Formula; Space group; System; Theory; Maximum first-shell S–neighbour separation r_max [Å]; Relative volume variation [%]
PdNb₂S₆; C2/m, #12; P = 0.5 GPa; r2SCAN+D3(BJ); 2.605; -1.238
Ag2Al2Se2TeS; P1; at 6 GPa; r2SCAN meta-GGA; 2.495; -9.566